When C14H12CoN4 (space group C2/c) is calculated with r²SCAN+rVV10, the field gradient Vzz (Co) is 4.69 ×10²¹ V/m², the field gradient's asymmetry (Co) is 0.23, the quadrupole coupling size (Co) is 47.7 MHz and the highest NQR line (Co) is 10.2 MHz.

We ran r²SCAN+U on Ti2Fe2O7 (space group C2/m) and found that its shear modulus is 51.1 GPa, its Young's modulus is 138 GPa, its Poisson ratio is 0.35, its density is 3.92 g/cm³, its hydrostatic bulk modulus is 151 GPa and its universal anisotropy index is 0.58.

When a vacancy on the O sublattice (VO) in Sr4SbAsO (space group I4mm) is calculated with r²SCAN+rVV10 with HSE06 band edges (remark: further charges may be stable), the emission width at 300 K (hole capture at charge 0) is 0.31 eV.

We ran r²SCAN on Sn2Pd5Rh (space group Pbam) and found that its states at the Fermi level is 0.74 per eV per atom.